Simulation summary

SbO2(OH) in P2_1/c was studied in HSE06, where its calculated least direct gap equals 3.76 eV.

Within r2SCAN, LaMg5Rh6 in Cmmm is found to have a states at the Fermi level of 0.44 per eV per atom.

Within r2SCAN, BaAgInSn2 in I4mm is found to have a unscreened plasma energy of free electrons of 5.41 eV, a least unscreened plasma energy over polarisations of 3.55 eV, a lowest plasmon of 10.83 eV, a plasmonic quality −ε1/ε2 at 633 nm of 0.08, a sunlight absorbed by an opaque piece of 38 % and a daylight through a 10 nm film of 27 %.

Within r2SCAN, SrGaPO in P6_3mc (remark: signs depend on the cell's orientation) is found to have an electrons' part of the Pockels coefficient (r33) of 1.12 pm/V, an electrons' part of the Pockels coefficient (r51) of 0.14 pm/V and an electrons' part of the Pockels coefficient (r13) of 0.09 pm/V.

Within r2SCAN, Ti2NiP in P2_1/m is found to have a states at the Fermi level of 0.61 per eV per atom.

A neutral Ge-on-Al antisite in Co2Al2Ge in P-3m1 (30-atom cell) was studied in r2SCAN+rVV10, where its density of states within about 0.4 eV of the Fermi level equals 0.545 states/eV per atom.

Within r2SCAN, ScB2C2 in I4/mcm is found to have a volume of 9 Å³/atom.

La2NSe in R-3m was studied in r2SCAN, where its shear modulus equals 46.7 GPa, its Young's modulus equals 120 GPa, its Poisson ratio equals 0.29, its density equals 6.67 g/cm³, its hydrostatic bulk modulus equals 95.1 GPa and its universal anisotropy index equals 0.50.

Within r2SCAN+rVV10, Pb4Te3I2 in C2/m is found to have a distance to the next valence band of 0.21 eV.

Within r2SCAN, Cu3Si (tricopper silicide) in Pmmm is found to have a states at the Fermi level per eV per atom of its element (Cu 3d) of 0.10 and a states at the Fermi level per eV per atom of its element (Si 3p) of 0.35.

Within r2SCAN, Zr2Pd3Ga4 in Cmce is found to have an absorption of a small sphere in water (400 to 700 nm) of 18 μm²/μm³ and an absorption of a small sphere in water (700 to 1350 nm) of 5.4 μm²/μm³.

Erbium at the hafnium position (Er_Hf) in Hf3O3N2 in Cmcm (Wyck. 4c, x/a = 0, y/b = 0.19, z/c = 0.25) was studied in r2SCAN with HSE06 band edges (remark: further charges may be stable; 4f levels left out), where its transition level above valence band (0/-1) equals 0.50 eV and its transition level below conduction band (0/-1) equals 4.08 eV.

Hg5SSeTe3 in R3m was studied in revTPSS (remark: doubtful: it includes the strain energy of another functional's geometry), where its energy of formation equals -0.1 eV/atom.

Within HSE06, ZnTeF6 in R-3 is found to have a calculated least direct gap of 5.38 eV, a calculated band gap with spin-orbit coupling of 4.76 eV and a calculated least direct gap with spin-orbit coupling of 5.26 eV.

Within r2SCAN with HSE06 band edges, iron at the zirconium position (Fe_Zr) in Zr2N2Se in P6_3/mmc (in the growth limit that most favours this defect) (remark: further charges may be stable) is found to have a formation energy with Fermi level at valence band top (charge +1) of 3.35 eV, a formation energy with Fermi level at valence band top (charge 0) of 2.96 eV, a formation energy with Fermi level at valence band top (charge -1) of 3.18 eV and a formation energy with Fermi level at valence band top (charge -2) of 4.52 eV.

The (010) surface plane of KFeOS in Cmcm was studied in r2SCAN, where its surface energy equals 0.2 J/m2.